Simulation summary

Crystal & Space group & Theory & Remark & Result \\
\hline
samarium nickel phosphide (Sm2NiP2) & P63/mmc, no. 194 & r2SCAN meta-GGA & - & phonon-limited resistivity at 300 K along the most conductive direction (r2SCAN) 31.14 micro-ohm cm \\
SrNiGe3 & I4mm & r2SCAN meta-GGA & - & resistivity ρ at 300 K 20 micro-ohm cm \\
C14H15BrClN3O3 & P-1, no. 2 & r2SCAN+rVV10 & - & me*[001] 1.1 m0; electron effective mass at 26° from [111] 49 m0 \\
I-42d AgGaTe2(101) on P-3m1 HfS2(0001) & - & r2SCAN+rVV10 with HSE06 band edges & - & valence-band offset (AgGaTe2 minus HfS2) 1.52 eV; conduction-band offset (AgGaTe2 minus HfS2) 0.73 eV \\
lanthanum cobalt silicide (LaCoSi) & P4/nmm, no. 129 & PBEsol+SOC & - & density of states within about 0.2 eV of the Fermi energy 0.513 states/eV per atom; highest spin magnetic moment among all atomic sites 0.368 Bohr magnetons; maximum on-site orbital magnetic moment (absolute value) 0.012 Bohr magnetons \\
C3H9AlCl2OSi & P21/c, no. 14 & r2SCAN+rVV10 & - & shear modulus μ 3.8 GPa; E-modulus 9.7 GPa; negative ratio of transverse to axial strain 0.29; mass per unit volume 1.44 g/cm^3; incompressibility K 7.4 GPa; AU 0.69 \\
HfTaCAs & P-6m2 & r2SCAN meta-GGA & - & electric field gradient Vzz at Hf 0.62 ×10²¹ V/m²; asymmetry parameter of the electric field gradient at Hf 0.00; size of the Hf NMR quadrupolar coupling CQ 50.4 MHz; position of the highest-frequency peak in the hafnium NQR spectrum 10.8 MHz; electric field gradient Vzz at Ta -3.65 ×10²¹ V/m²; asymmetry parameter of the electric field gradient at Ta 0.00 \\
MnPt3O8 & R-3m & r2SCAN+rVV10 & - & energy separation to the next valence band of the same spin 0.07 eV \\
Fd-3m LiZn(100) on I4/mmm Na2HgO2(001) & - & r2SCAN+rVV10 with HSE06 band edges & this method failed a lab check: a barrier's change between two metals on one substrate & Schottky barrier Φn 0.18 eV; Schottky barrier Φp 2.61 eV \\
cobalt chromium oxide (Co2CrO5) & C2/c, no. 15 & r2SCAN+U shifted to the HSE06 gap & - & 589 nm index of refraction with vibration direction approximately normal to (100) 3.97; refractive index at 589 nm in a direction 23° from the b axis 2.69; refractive index at 24° from [001] at a wavelength of 589 nm 3.10 \\
baryte (barium sulfate) & - & vdW-DF2 & - & calculated electronic band gap 5.7 eV \\
YScO3(001) [Pnma] on top of BeTe(110) [F-43m] & - & r2SCAN+rVV10 & - & work of separation 1.83 J m⁻²; closest atomic contact across the interface 1.54 Å; interface dipole barrier -1.27 eV \\